With GGA-PBE, we obtain for tetragonal Cs₂KAs (P4/mmm, no. 123) a computed energy gap of 0.0 eV.

With r2SCAN meta-GGA, we obtain for rhombohedral Ba₄Al₂Hf₂O₁₁ (R3̄m, no. 166) a net magnetic moment μ of 0.0 μB/atom.

Calculations on monoclinic RbCoGe₂O₆ (C2/c, no. 15) with r2SCAN+rVV10 yield a maximum local magnetic moment of 2.90 Bohr magnetons, a saturation magnetisation μ_0M_s of 0.00 T and an energy of the lowest non-ferromagnetic order relative to the ferromagnetic state of -64 meV per magnetic atom.

Calculations on tetragonal Co₂Be (I4/mcm, no. 140) (u: 7.4, double counting: fixed, kelvin: 600) with PBEsol+DMFT at 600 K with U = 7.4 eV and a fixed double counting, paramagnetic yield an Eg (DMFT, paramagnetic) of 0.0 eV, a mass renormalisation factor within DMFT of 2.1, a Sommerfeld coefficient γ per formula unit from DMFT of 55.5 mJ/(mol K²), a largest long-lived local moment along one axis in paramagnetic DMFT of 0.6 Bohr magnetons and a largest equal-time local moment along one axis in DMFT of 1.50 Bohr magnetons.